Task: estimate the r2SCAN+U+rVV10 result for MnTlBr₂Cl (P4/mmm).
Answer: net magnetization 0.00 Bohr magnetons per atom

Task: estimate the r²SCAN result for Al₂Ir₂Mn₃Ti (P4̄m2).
Answer: net magnetization 0.00 Bohr magnetons per atom

Q: What does MGGAC give for CoFeSi (P3m1)?
A: The net magnetization is 1.00 Bohr magnetons per atom.

Task: estimate the r²SCAN result for BiNi₂La₆ (Immm).
Answer: net magnetization 0.00 Bohr magnetons per atom

Q: What does r²SCAN give for Tl2UV2S6 (C2/m)?
A: The net magnetization is 0.55 Bohr magnetons per atom.

Task: estimate the SOGGA result for InPt₂Fe (P4/mmm) (remark: not the ground state).
Answer: net magnetization 0.83 Bohr magnetons per atom

Task: estimate the r2SCAN+rVV10 result for GaHgF₅ (C2/c).
Answer: net magnetization 0.00 Bohr magnetons per atom

Q: What does r²SCAN give for Ca2CuO3 (Immm)?
A: The net magnetization is 0.00 Bohr magnetons per atom.

Task: estimate the r²SCAN result for MgAmH₄ (Cmc2₁).
Answer: net magnetization 1.17 Bohr magnetons per atom

Q: What does r²SCAN give for Zr₂RbO₂N (P6₃/mmc)?
A: The net magnetization is 0.00 Bohr magnetons per atom.

Q: What does r²SCAN give for the (100) surface of CoSi (cobalt monosilicide) (Pnma) (7.9 Å thick)?
A: The net magnetization is 0.47 Bohr magnetons per atom.

Q: What does r²SCAN give for PdBaSbO₆ (P312)?
A: The net magnetization is 0.11 Bohr magnetons per atom.

Task: estimate the SOGGA11 result for SnAlFe (I4mm) (biaxial ε∥ = +1.5%, (001) plane).
Answer: net magnetization 0.33 Bohr magnetons per atom

Task: estimate the r²SCAN result for HfMnPt2 (P4/mmm).
Answer: net magnetization 0.00 Bohr magnetons per atom

Task: estimate the r2SCAN-L result for Fe₇Rh (Fm3̄m) (in the unit cell of RhNi₇).
Answer: net magnetization 2.25 Bohr magnetons per atom

Task: estimate the r²SCAN result for RbB₂PO₆ (I4̄2d).
Answer: net magnetization 0.00 Bohr magnetons per atom

Q: What does r²SCAN give for InFe₄Hf (F4̄3m)?
A: The net magnetization is 1.46 Bohr magnetons per atom.

Q: What does r²SCAN give for Al₂₀Ti₂Sr (Fd3̄m)?
A: The net magnetization is 0.00 Bohr magnetons per atom.

Task: estimate the r²SCAN result for MgRbBO₃ (P2₁3).
Answer: net magnetization 0.00 Bohr magnetons per atom

Task: estimate the PBEsol+SOC result for Ti₂Ta₂CN₃ (P3m1) (in the unit cell of Ta₂W₂CN₃).
Answer: net magnetization 0.15 Bohr magnetons per atom

Task: estimate the r2SCAN+rVV10 result for C₂₀H₂₀CoN₂O₈ (P1̄).
Answer: net magnetization 0.00 Bohr magnetons per atom

Q: What does r²SCAN give for Al₂Pd₂Ti₃ (R3̄m)?
A: The net magnetization is 0.56 Bohr magnetons per atom.

Q: What does r²SCAN give for ZnAg₂F₈ (P2₁/c)?
A: The net magnetization is 0.00 Bohr magnetons per atom.

Task: estimate the r²SCAN result for IrNi₆Fe₅ (Immm).
Answer: net magnetization 1.62 Bohr magnetons per atom

Task: estimate the r2SCAN+rVV10 result for In₇Li₃P₈ (I4̄m2).
Answer: net magnetization 0.00 Bohr magnetons per atom

Q: What does r²SCAN give for Co4PdPt (Cm)?
A: The net magnetization is 1.38 Bohr magnetons per atom.

Task: estimate the GGA-PBEsol result for Sn₂Co₂Ni (Pmma) (in the unit cell of NiCo₂Ge₂).
Answer: net magnetization 0.06 Bohr magnetons per atom

Q: What does r²SCAN give for Tl₂PbCuN₆O₁₂ (Fmmm)?
A: The net magnetization is 0.05 Bohr magnetons per atom.

Task: estimate the r²SCAN result for Nb₃SiC (Cmcm).
Answer: net magnetization 0.00 Bohr magnetons per atom

Task: estimate the r2SCAN+U+rVV10 result for CrAlCl₆ (C2) (remark: the magnetic order is undecided).
Answer: net magnetization 0.38 Bohr magnetons per atom

Q: What does GGA-PBEsol give for Zr2Mo2C3 (C2/m)?
A: The net magnetization is 0.00 Bohr magnetons per atom.

Q: What does r2SCAN+U give for IrMn₂O₆ (Pnnm)?
A: The net magnetization is 0.56 Bohr magnetons per atom.